Computed values

r²SCAN predicts that N2 S1 Y3 (P6_3/mmc) has an unscreened Drude ħω_p of 3.57 eV, an unscreened plasma energy (minimum over polarisation directions) of 0.93 eV, a lowest plasmon excitation energy of 14.60 eV, an interband absorption onset energy of 0.86 eV, a −ε1/ε2 at 633 nm of 0.42 and a solar energy absorption of an opaque layer of 59 %.
rev-vdW-DF2 gives Hg1 S2 Ta1 (P6_3/mmc) a computed band-gap energy of 0.00 eV.
r²SCAN + SOC predicts that B1 Cr1 Fe1 (Ima2) has a magnetocrystalline anisotropy K of 0.37 MJ/m³ and a magnetic anisotropy ΔE of 0.032 meV per magnetic atom.
r²SCAN gives CaAu12 (I4/mmm) a plasma frequency ωp of 5.47 eV, an RMS Fermi velocity of 9.44 ×10⁵ m/s, a bulk resistivity × electron mean free path of 16.5 ×10⁻¹⁶ Ω m², a minimum unscreened plasma frequency of 5.06 eV, a largest principal plasma frequency of 5.66 eV and a resistivity scaling figure of merit ρλ for the best axis of 15.7 ×10⁻¹⁶ Ω m².
MACE-MPA-0 (machine-learned potential) gives PtCo3Al4 (P4/mmm) a stiffness matrix element C44 of 113.5 GPa, a ν_VRH of 0.315, a longitudinal wave speed cL in a polycrystal of 6.101 km s⁻¹, a transverse acoustic velocity vT in polycrystalline form of 3.169 km s⁻¹ and a Debye temperature ΘD from the average sound velocity of 457.3 K.
r²SCAN + SOC predicts that holes in GeSe (R-3m) (remark: The undoped crystal's own electrons and holes change the coefficient by 10 μV/K or more up to 10¹⁹ per cm³ at 300 K, up to 10²⁰ at 600 K and up to 10²⁰ at 900 K, and the second set's often at heavier doping and lower temperature too. Those values, of which some even have their sign reversed, hang on the gap, and on giving electrons and holes the same relaxation time. r2SCAN usually makes a gap too narrow. HSE06 gives these bands a gap of 0.23 eV) has a Seebeck coefficient S at T = 600 K and doping concentration 1e+18 cm⁻³ of -87 μV K⁻¹, a Seebeck coefficient S at T = 600 K and doping concentration 1e+19 cm⁻³ of -34 μV K⁻¹ and a Seebeck coefficient S at T = 600 K and doping concentration 1e+20 cm⁻³ of 132 μV K⁻¹.
r²SCAN gives calcium wolframate (CaWO4) (I4_1/amd) an ε(0) of 7.8. Experiment gives CaWO4 (I41/a) a static permittivity of 10 (ceramic, microwave frequency, sintered 1150 C).
SCAN predicts that Ni1 Ta1 (P4/nmm) has a volume per atom of 14.0 A^3/atom.
LAK predicts that Hg1 Mn1 Se1 Te1 (P-4m2) (remark: not the ground state) has a magnetic moment of 1.25 μB/atom.
r²SCAN predicts that face-centered cubic gold has a formation energy per atom of 0.00 eV/atom.
r²SCAN gives Bi2 Gd3 O8 (Cm) a stiffness matrix element C44 of 19.7 GPa, a stiffness matrix element C55 of 57.3 GPa, a stiffness matrix element C66 of 22.9 GPa, a stiffness matrix element C15 of 4.3 GPa, a stiffness matrix element C25 of 1.5 GPa and a stiffness matrix element C35 of -8.0 GPa.
r²SCAN gives Ca2 Ni1 Rh3 Sn4 (P-4m2) a nearest-neighbour bond length d(Ni–Sn) of 2.58 Å, a nearest-neighbour bond length d(Rh–Sn) of 2.58 Å and a nearest-neighbour bond length d(Ca–Ni) of 3.38 Å.
r²SCAN + SOC gives wolframite-type gallium orthoniobate an energy separation of the spin-split valence bands of 0.00 meV, a spin-splitting coefficient αVB of 0.00 eV Å, a conduction band spin-splitting energy of 0.00 meV and a SOC-induced spin-splitting parameter α (conduction band) of 0.00 eV Å.
r²SCAN+U predicts that Cl6 Mg1 Na1 U1 (P-31c) has a computed minimum direct band gap of 2.57 eV and a computed electronic band gap Eg with SOC included of 2.27 eV.
r²SCAN gives SrY2Si3O10 (P-1) a compression modulus of 98 GPa.
HISS predicts that Ag1 Cu5 Ni2 (Pmm2) has an electronic DOS in a window of about ±0.2 eV centered on the Fermi energy of 0.273 states/eV per atom.
r²SCAN gives KH4F5 (I41/a) a convex hull distance ΔE_hull of 0.0 meV atom⁻¹, a cohesive energy Ec of 3.46 eV/atom and a calculated density of 1.86 g/cc. When it is measured, the density is 1.7 g/cm³ (scheelite type, single crystal, X-ray density, single-crystal X-ray diffraction).
HSE06 predicts that F on O's site next to Sr on Hf's site in HfO2 (Pca21) (remark: the host may rearrange around F_O–Sr_Hf(+2); the host may rearrange around F_O–Sr_Hf(+1)) has a (+2/+1) CTL above the VBM of 0.53 eV and a (+2/+1) CTL below the CBM of 5.56 eV.
r²SCAN gives Ag1 Cu1 Si1 Te4 Zn1 (I-4) a formation energy per atom of -0.23 eV/atom.
r²SCAN+rVV10 shifted to the HSE06 gap predicts that C6H8Cl2N2Pt (P2/c) has a static refractive index n(0) of 1.85, a high-frequency dielectric constant ε∞ of 3.41, a 589 nm refractive index of 1.89, a long-wavelength birefringence of 0.166, a birefringence value (Δn) at λ = 589 nm of 0.162 and an Abbe value of 26.
r²SCAN predicts that Ba4Bi3O11 (Amm2) has a calculated density of 6.80 g/cc, an E_hull (compound itself excluded from the hull) of 78 meV atom⁻¹, a cohesive energy Ec of 4.50 eV/atom and a Fermi-level density of states of 0.15 per eV per atom.
r²SCAN gives the (100) surface of NiIr3O6 (P2/m) (ending in O over 2 Ir) a work function of 4.21 eV.
MACE-MPA-0 (machine-learned potential) predicts that PdNiO2 (R-3m) (+1% biaxial strain in the (0001) plane, other dimensions held) has a minimum optical phonon frequency ω_min at the Γ point (imaginary modes negative) of 112.3 cm^-1.
r²SCAN + SOC gives n-type carriers in Pd3 Rb2 S4 (Fmmm) (remark: The undoped crystal's own electrons and holes change the coefficient by 10 μV/K or more up to 10¹⁸ per cm³ at 900 K, and the second set's often at heavier doping and lower temperature too. Those values hang on the gap, and on giving electrons and holes the same relaxation time. r2SCAN usually makes a gap too narrow. HSE06 gives these bands a gap of 2.20 eV) a Seebeck coefficient S at T = 300 K and doping concentration 1e+18 cm⁻³ of -622 μV K⁻¹, a Seebeck coefficient S at T = 300 K and doping concentration 1e+19 cm⁻³ of -425 μV K⁻¹, a Seebeck coefficient S at T = 300 K and doping concentration 1e+20 cm⁻³ of -239 μV K⁻¹ and a Seebeck coefficient S at T = 300 K and doping concentration 1e+21 cm⁻³ of -88 μV K⁻¹.